Calculated properties

Within HSE06, CaCuP₂O₇ (P2₁/c, monoclinic) is found to have an optical permittivity ε_opt of 2.83, a real part of the refractive index of 1.68, a refractive index anisotropy (Δn) of 0.059, a sub-bandgap reflectance of 0.065 and an optical polarizability of 11.7 Å³ per formula unit. Within r²SCAN, Y(SeO₃)F (P2₁/c, monoclinic) is found to have an optical permittivity ε_opt of 3.39, an ionic part of the relative permittivity of 7.11, a real part of the refractive index of 1.84, a refractive index anisotropy (Δn) of 0.154, a sub-bandgap reflectance of 0.088 and an optical polarizability of 8.56 Å³ per formula unit. Within HSE06, Ba2HfZrO6 (Fm-3m) is found to have an optical permittivity ε_opt of 4.18, a real part of the refractive index of 2.05, a refractive index anisotropy (Δn) of 0.000, a sub-bandgap reflectance of 0.118 and an optical polarizability of 18.1 Å³ per formula unit. gallium vanadate (Pnc2, orthorhombic) was studied in HSE06, where its optical permittivity ε_opt equals 5.59, its real part of the refractive index equals 2.36, its refractive index anisotropy (Δn) equals 0.243, its sub-bandgap reflectance equals 0.164 and its optical polarizability equals 8.45 Å³ per formula unit. strontium dysprosium rhodium oxide (Sr₃DyRhO₆) (R3̄c, rhombohedral) was studied in HSE06, where its optical permittivity ε_opt equals 4.12, its real part of the refractive index equals 2.03, its refractive index anisotropy (Δn) equals 0.165, its sub-bandgap reflectance equals 0.115 and its optical polarizability equals 19.0 Å³ per formula unit. Within r²SCAN, copper(III) oxide (Fdd2, orthorhombic) is found to have an optical permittivity ε_opt of 14.8, an ionic part of the relative permittivity of 1.37, a real part of the refractive index of 3.85, a refractive index anisotropy (Δn) of 0.705, a sub-bandgap reflectance of 0.345 and an optical polarizability of 9.61 Å³ per formula unit. barium magnesium selenide (BaMgSe₂) (Cmcm, orthorhombic) was studied in HSE06, where its optical permittivity ε_opt equals 4.87, its real part of the refractive index equals 2.21, its refractive index anisotropy (Δn) equals 0.028, its sub-bandgap reflectance equals 0.142 and its optical polarizability equals 15.8 Å³ per formula unit. double perovskite Cs₂AgAuCl₆ (I4/mmm, tetragonal) was studied in HSE06, where its optical permittivity ε_opt equals 5.93, its real part of the refractive index equals 2.44, its refractive index anisotropy (Δn) equals 0.846, its sub-bandgap reflectance equals 0.175 and its optical polarizability equals 42.2 Å³ per formula unit.